Calculated properties

alpha-magnesium hydride (P4<sub>2</sub>/mnm) by DFT (PBEsol) → cell volume V 60.06 Å³, number of formula units Z 2
TaTiCo3Cu (R3m) by DFT (PBEsol) → cell volume V (hexagonal axes, Z = 3) 219.9 Å³
Ir<sub>2</sub>NiTa (P4/mmm) by r2SCAN meta-GGA → cell volume V 56.20 Å³, number of atoms in the cell 4
Al<sub>2</sub>GaP<sub>3</sub> (Imm2) by r2SCAN meta-GGA → cell volume V (12 atoms) 244.9 Å³